Computed values

We ran r²SCAN on Y20Ge12C (space group P2/m) and found that its formation energy relative to the convex hull is 3 meV per atom, its cohesive energy per atom is 5.07 eV/atom, its total DOS at the Fermi energy is 0.49 per eV per atom, its bare Sommerfeld coefficient is 37.9 mJ/(mol K²) and its ρ_calc is 5.47 g/cm^3.

We ran r²SCAN+rVV10 on TiSbS4 (space group P2/m) and found that its formation energy relative to the convex hull is 54 meV per atom, its cohesive energy per atom is 4.18 eV/atom, its total DOS at the Fermi energy is 0.39 per eV per atom, its bare Sommerfeld coefficient is 5.52 mJ/(mol K²), its ρ_calc is 3.80 g/cm^3 and its E_form (SOC) is -0.840 eV/atom.

We ran r²SCAN on La3RuSn (space group Pm) and found that its formation energy relative to the convex hull is 26 meV per atom, its cohesive energy per atom is 4.88 eV/atom, its total DOS at the Fermi energy is 0.66 per eV per atom, its bare Sommerfeld coefficient is 7.75 mJ/(mol K²), its ρ_calc is 6.90 g/cm^3 and its E_form (SOC) is -0.606 eV/atom.

We ran r²SCAN on ZrNiAl5 (space group P4/mmm) and found that its formation energy relative to the convex hull is 21 meV per atom, its cohesive energy per atom is 4.55 eV/atom, its total DOS at the Fermi energy is 0.31 per eV per atom, its bare Sommerfeld coefficient is 5.18 mJ/(mol K²) and its ρ_calc is 4.20 g/cm^3.

We ran r²SCAN on NiRuRh (space group Imm2) and found that its formation energy relative to the convex hull is 64 meV per atom, its cohesive energy per atom is 5.41 eV/atom, its total DOS at the Fermi energy is 0.99 per eV per atom, its bare Sommerfeld coefficient is 7.02 mJ/(mol K²) and its ρ_calc is 11.53 g/cm^3.

When ZnTi6N4 (space group Cmcm) is calculated with r²SCAN, the formation energy relative to the convex hull is 25 meV per atom, the cohesive energy per atom is 5.96 eV/atom, the total DOS at the Fermi energy is 0.46 per eV per atom, the bare Sommerfeld coefficient is 12.1 mJ/(mol K²) and the ρ_calc is 5.49 g/cm^3.

When La2FeGe4 (space group Amm2) is calculated with r²SCAN, the formation energy relative to the convex hull is 40 meV per atom, the cohesive energy per atom is 4.63 eV/atom, the total DOS at the Fermi energy is 0.44 per eV per atom, the bare Sommerfeld coefficient is 7.35 mJ/(mol K²) and the ρ_calc is 6.62 g/cm^3.

We ran r²SCAN on Nb12RuSn3 (space group Pmmm) and found that its formation energy relative to the convex hull is 4 meV per atom, its cohesive energy per atom is 6.06 eV/atom, its total DOS at the Fermi energy is 0.78 per eV per atom, its bare Sommerfeld coefficient is 29.6 mJ/(mol K²), its ρ_calc is 8.96 g/cm^3 and its E_form (SOC) is -0.229 eV/atom.

We ran r²SCAN on SrHgAl (space group Imm2) and found that its formation energy relative to the convex hull is 0.0 meV per atom, its cohesive energy per atom is 2.41 eV/atom, its total DOS at the Fermi energy is 0.41 per eV per atom, its bare Sommerfeld coefficient is 2.88 mJ/(mol K²), its ρ_calc is 6.65 g/cm^3 and its E_form (SOC) is -0.508 eV/atom.

When CaY3Pt2 (space group Pmc21) is calculated with r²SCAN, the formation energy relative to the convex hull is 19 meV per atom, the cohesive energy per atom is 5.24 eV/atom, the total DOS at the Fermi energy is 0.97 per eV per atom, the bare Sommerfeld coefficient is 13.80 mJ/(mol K²), the ρ_calc is 7.59 g/cm^3 and the E_form (SOC) is -0.933 eV/atom.

When CaLa2Zn6 (space group P6/mmm) is calculated with r²SCAN, the formation energy relative to the convex hull is 24 meV per atom, the cohesive energy per atom is 2.44 eV/atom, the total DOS at the Fermi energy is 0.59 per eV per atom, the bare Sommerfeld coefficient is 12.60 mJ/(mol K²) and the ρ_calc is 5.85 g/cm^3.

When Ba2RhAg (space group Amm2) is calculated with r²SCAN, the formation energy relative to the convex hull is 47 meV per atom, the cohesive energy per atom is 3.30 eV/atom, the total DOS at the Fermi energy is 0.18 per eV per atom, the bare Sommerfeld coefficient is 1.68 mJ/(mol K²) and the ρ_calc is 6.36 g/cm^3.

We ran r²SCAN on Y3CBiN (space group P-3m1) and found that its formation energy relative to the convex hull is 124 meV per atom, its cohesive energy per atom is 5.57 eV/atom, its total DOS at the Fermi energy is 0.31 per eV per atom, its bare Sommerfeld coefficient is 4.38 mJ/(mol K²), its ρ_calc is 6.94 g/cm^3 and its E_form (SOC) is -1.053 eV/atom.

We ran r²SCAN+rVV10 on Na3NpGe2Se6 (space group C2/m) and found that its formation energy relative to the convex hull is 79 meV per atom, its cohesive energy per atom is 3.72 eV/atom, its total DOS at the Fermi energy is 0.29 per eV per atom, its bare Sommerfeld coefficient is 8.3 mJ/(mol K²), its ρ_calc is 5.33 g/cm^3 and its E_form (SOC) is -0.999 eV/atom.

When CaAgAl3 (space group I4mm) is calculated with r²SCAN, the formation energy relative to the convex hull is 3 meV per atom, the cohesive energy per atom is 3.44 eV/atom, the total DOS at the Fermi energy is 0.38 per eV per atom, the bare Sommerfeld coefficient is 4.45 mJ/(mol K²) and the ρ_calc is 3.72 g/cm^3.

We ran r²SCAN on ScHfRhGa (space group P4mm) and found that its formation energy relative to the convex hull is 88 meV per atom, its cohesive energy per atom is 5.42 eV/atom, its total DOS at the Fermi energy is 0.49 per eV per atom, its bare Sommerfeld coefficient is 4.60 mJ/(mol K²), its ρ_calc is 9.26 g/cm^3 and its E_form (SOC) is -0.752 eV/atom.

We ran r²SCAN on PdRh3Te6 (space group R3) and found that its formation energy relative to the convex hull is 63 meV per atom, its cohesive energy per atom is 3.79 eV/atom, its total DOS at the Fermi energy is 0.59 per eV per atom, its bare Sommerfeld coefficient is 14.0 mJ/(mol K²), its ρ_calc is 8.28 g/cm^3 and its E_form (SOC) is -0.379 eV/atom.

When Nb4AlSnC2 (space group P-6m2) is calculated with r²SCAN, the formation energy relative to the convex hull is 17 meV per atom, the cohesive energy per atom is 6.50 eV/atom, the total DOS at the Fermi energy is 0.45 per eV per atom, the bare Sommerfeld coefficient is 8.48 mJ/(mol K²), the ρ_calc is 7.39 g/cm^3 and the E_form (SOC) is -0.525 eV/atom.

We ran r²SCAN on Y8S7 (space group Fm-3m) and found that its formation energy relative to the convex hull is 2 meV per atom, its cohesive energy per atom is 5.69 eV/atom, its total DOS at the Fermi energy is 0.54 per eV per atom, its bare Sommerfeld coefficient is 19.1 mJ/(mol K²) and its ρ_calc is 4.66 g/cm^3.

We ran r²SCAN on Sc3Ni2 (space group R-3) and found that its formation energy relative to the convex hull is 36 meV per atom, its cohesive energy per atom is 4.63 eV/atom, its total DOS at the Fermi energy is 1.22 per eV per atom, its bare Sommerfeld coefficient is 14.40 mJ/(mol K²) and its ρ_calc is 4.65 g/cm^3.

We ran r²SCAN on LaScZrIr2 (space group I-4m2) and found that its formation energy relative to the convex hull is 49 meV per atom, its cohesive energy per atom is 6.43 eV/atom, its total DOS at the Fermi energy is 0.80 per eV per atom, its bare Sommerfeld coefficient is 9.40 mJ/(mol K²), its ρ_calc is 9.76 g/cm^3 and its E_form (SOC) is -0.855 eV/atom.

When Fe2Co3 (space group C2/m) is calculated with r²SCAN, the formation energy relative to the convex hull is 66 meV per atom, the cohesive energy per atom is 4.81 eV/atom, the total DOS at the Fermi energy is 0.58 per eV per atom, the bare Sommerfeld coefficient is 6.90 mJ/(mol K²) and the ρ_calc is 8.48 g/cm^3.

We ran r²SCAN on IrCuAu (space group P4/nmm) and found that its formation energy relative to the convex hull is 63 meV per atom, its cohesive energy per atom is 4.79 eV/atom, its total DOS at the Fermi energy is 0.37 per eV per atom, its bare Sommerfeld coefficient is 2.58 mJ/(mol K²), its ρ_calc is 17.29 g/cm^3 and its E_form (SOC) is 0.019 eV/atom.

We ran r²SCAN on Cu2GeSe2S (space group Imm2) and found that its formation energy relative to the convex hull is 33 meV per atom, its cohesive energy per atom is 3.59 eV/atom, its total DOS at the Fermi energy is 0.15 per eV per atom, its bare Sommerfeld coefficient is 2.10 mJ/(mol K²) and its ρ_calc is 5.27 g/cm^3.

When Cu2ZnSnTe2Se2 (space group Fmm2) is calculated with r²SCAN+rVV10, the formation energy relative to the convex hull is 46 meV per atom, the cohesive energy per atom is 3.31 eV/atom, the total DOS at the Fermi energy is 0.04 per eV per atom, the bare Sommerfeld coefficient is 0.72 mJ/(mol K²), the ρ_calc is 5.91 g/cm^3 and the E_form (SOC) is -0.328 eV/atom.

When Mg2Ni5GaB2 (space group P4/mbm) is calculated with r²SCAN, the formation energy relative to the convex hull is 7 meV per atom, the cohesive energy per atom is 4.56 eV/atom, the total DOS at the Fermi energy is 0.62 per eV per atom, the bare Sommerfeld coefficient is 14.5 mJ/(mol K²) and the ρ_calc is 6.60 g/cm^3.

When Mg6GaGe2 (space group Immm) is calculated with r²SCAN, the formation energy relative to the convex hull is 31 meV per atom, the cohesive energy per atom is 2.57 eV/atom, the total DOS at the Fermi energy is 0.26 per eV per atom, the bare Sommerfeld coefficient is 5.40 mJ/(mol K²) and the ρ_calc is 3.05 g/cm^3.

We ran r²SCAN on Mg2RhGe (space group R3m) and found that its formation energy relative to the convex hull is 84 meV per atom, its cohesive energy per atom is 3.62 eV/atom, its total DOS at the Fermi energy is 0.26 per eV per atom, its bare Sommerfeld coefficient is 2.44 mJ/(mol K²) and its ρ_calc is 5.25 g/cm^3.

When Ba4Au (space group Pm-3m) is calculated with r²SCAN, the formation energy relative to the convex hull is 13 meV per atom, the cohesive energy per atom is 2.65 eV/atom, the total DOS at the Fermi energy is 0.60 per eV per atom, the bare Sommerfeld coefficient is 7.05 mJ/(mol K²), the ρ_calc is 4.37 g/cm^3 and the E_form (SOC) is -0.333 eV/atom.

When W2AlSi3 (space group P4mm) is calculated with r²SCAN, the formation energy relative to the convex hull is 11 meV per atom, the cohesive energy per atom is 5.86 eV/atom, the total DOS at the Fermi energy is 0.32 per eV per atom, the bare Sommerfeld coefficient is 4.56 mJ/(mol K²), the ρ_calc is 9.59 g/cm^3 and the E_form (SOC) is -0.253 eV/atom.

We ran r²SCAN on RhPdInSn (space group F-43m) and found that its formation energy relative to the convex hull is 118 meV per atom, its cohesive energy per atom is 4.21 eV/atom, its total DOS at the Fermi energy is 0.43 per eV per atom, its bare Sommerfeld coefficient is 4.08 mJ/(mol K²), its ρ_calc is 10.66 g/cm^3 and its E_form (SOC) is -0.407 eV/atom.

When La3CeCu2O8 (space group P4mm) is calculated with r²SCAN+U, the formation energy relative to the convex hull is 22 meV per atom, the total DOS at the Fermi energy is 0.26 per eV per atom, the bare Sommerfeld coefficient is 8.4 mJ/(mol K²) and the ρ_calc is 6.87 g/cm^3.